First-principles data

monoclinic Mn$_2$Fe$_2$NiBi$_4$ (C2/m, #12)
functional: r2SCAN meta-GGA
net moment per formula unit: 13.25 μB

orthorhombic Re$_2$O$_3$NF$_2$ (Pmmm, #47)
functional: r2SCAN+rVV10
net moment per formula unit: 0.00 μB

trigonal BaHf(PO$_4$)$_2$ (P$\bar{3}$m1, #164)
functional: r2SCAN meta-GGA
net moment per formula unit: 0.00 μB

KNb8O14 (P2/m)
functional: r2SCAN meta-GGA
remark: the magnetic order is undecided
net moment per formula unit: 1.00 μB

hexagonal Sc$_2$MnAl$_3$ (P6$_3$/mmc, #194)
functional: r2SCAN meta-GGA
net moment per formula unit: 3.36 μB

Mg14AlCrO16 (Pmmm)
functional: r2SCAN+U
net moment per formula unit: 0.00 μB

orthorhombic Fe$_4$RuCoAl$_6$ (Cmmm, #65)
functional: DFT (PBEsol)
remark: another spin order may be lower
net moment per formula unit: 3.08 μB

Mg4AlSbTe4 (I-4)
functional: r2SCAN+rVV10
net moment per formula unit: 0.00 μB

rhombohedral TiGa$_3$O$_6$ (R3, #146)
functional: HSE06 hybrid DFT
remark: another spin order may be lower
net moment per formula unit: 1.0 μB

kalsilite (KAlSiO$_4$) (P6$_3$, #173)
functional: r2SCAN0
net moment per formula unit: 0.00 μB

Ca3La3(BO3)5 (P63mc)
functional: r2SCAN meta-GGA
net moment per formula unit: 0.00 μB

hexagonal MnCo$_3$ (P6$_3$/mmc, #194)
functional: r2SCAN meta-GGA
net moment per formula unit: 8.93 μB

triclinic Sr$_3$Cr$_2$O$_8$ (P1, #1)
functional: r2SCAN+U
net moment per formula unit: 2.00 μB

high-temperature barium germanate
functional: r2SCAN meta-GGA
net moment per formula unit: 0.00 μB

orthorhombic FeCd$_2$ (Cmcm, #63)
functional: PBEsol+SOC
remark: another spin order may be lower
net moment per formula unit: 2.53 μB

monoclinic Y$_2$NiCoO$_6$ (P2$_1$/c, #14)
functional: r2SCAN+U
net moment per formula unit: 3.0 μB

tetragonal La$_2$NiIr$_4$Sb$_3$ (P$\bar{4}$m2, #115)
functional: r2SCAN meta-GGA
net moment per formula unit: 0.00 μB

monoclinic CuAlSeS (Cc, #9)
functional: r2SCAN meta-GGA
net moment per formula unit: 0.00 μB

monoclinic NaZr$_2$VF$_{11}$ (C2/m, #12)
functional: r2SCAN+U
net moment per formula unit: 0.00 μB

Nd2CoNiSi2 (P-4m2)
functional: r2SCAN+rVV10
remark: 4f moments left out
net moment per formula unit: 1.57 μB

orthorhombic Yb$_4$Ni$_2$C$_5$ (Pmm2, #25)
functional: r2SCAN meta-GGA
net moment per formula unit: 0.00 μB

cubic Ti(CO$_3$)$_2$ (titanium(IV) carbonate) (Pa$\bar{3}$, #205)
functional: r2SCAN meta-GGA
net moment per formula unit: 0.00 μB

monoclinic Sc$_6$C$_3$S (P2$_1$/m, #11)
functional: r2SCAN meta-GGA
net moment per formula unit: 0.85 μB

tetragonal MgPdAs (I4/mmm, #139)
functional: r2SCAN meta-GGA
net moment per formula unit: 0.00 μB

orthorhombic Ba$_3$Pt$_4$Bi$_4$ (Imm2, #44)
functional: r2SCAN+rVV10
net moment per formula unit: 0.00 μB

rhombohedral Ba$_2$MgC$_6$O$_6$N$_6$ (R$\bar{3}$, #148)
functional: r2SCAN meta-GGA
net moment per formula unit: 0.00 μB

LaTiTaO6 (P-31c)
functional: HSE06 hybrid DFT
net moment per formula unit: 0.00 μB

monoclinic Pd$_8$As$_2$P (C2/m, #12)
functional: r2SCAN meta-GGA
net moment per formula unit: 0.00 μB

tetragonal Rb$_2$MnCl$_4$F$_2$ (I4/mmm, #139)
functional: r2SCAN+U+rVV10
net moment per formula unit: 0.00 μB

trigonal Ca$_2$C$_3$H$_3$IBr$_3$ (P$\bar{3}$, #147)
functional: r2SCAN meta-GGA
net moment per formula unit: 0.00 μB

CoCr2O4 (F-43m)
functional: SCAN
remark: another spin order may be lower
net moment per formula unit: 6.00 μB

tetragonal In$_2$N (P4$_2$/nmc, #137)
functional: r2SCAN meta-GGA
net moment per formula unit: 0.00 μB